Calculated properties

1. 4H-SiC channel with an a-Nb0.7Al0.3O2.2 dielectric: dielectric-dependent PBE0 (remark: a learned potential made the glass) computed Eg,ins 5.797 eV
2. GaN channel with an a-Si0.6Ge0.4O2 dielectric: dielectric-dependent PBE0 (remark: a learned potential made the glass) computed Eg,ins 8.542 eV
3. SiGe3 channel with an a-TaYO4 dielectric: dielectric-dependent PBE0 (remark: a learned potential made the glass; this method failed its lab check) computed Eg,ins 5.930 eV
4. GaN channel with an a-Sc0.6Nb0.4O1.38N0.35 dielectric: dielectric-dependent PBE0 (remark: a learned potential made the glass) computed Eg,ins 4.114 eV
5. Si channel with an a-Pr0.6Ga0.4O1.5 dielectric: dielectric-dependent PBE0 (remark: a learned potential made the glass; this method failed its lab check; 4f levels left out) computed Eg,ins 5.082 eV